Simulation summary

At the ab initio molecular dynamics (r2SCAN, at a learned potential's melting point) level, Ge3Nb5 in I4/mcm shows a latent heat of fusion (AIMD) of 359.2 kJ/mol, a ΔV_fus/V_solid of 8.1 %, a mean atomic volume of the crystal at the computed melting point from first-principles molecular dynamics of 17.95 Å3/atom, an AIMD liquid density at the calculated melting point of 7.30 g cm⁻³, a mean atomic D_liq at the calculated Tm (ab initio MD) of 2.3 10⁻⁵ cm²/s and an electronic density of states at the Fermi energy, N(EF), in the molten state at the predicted melting temperature (ab initio MD) of 0.78 per eV and atom.